Calculated properties

r2SCAN+D4 run on AsSe2 [#5] finished: magnetic moment = 0.0 μB/atom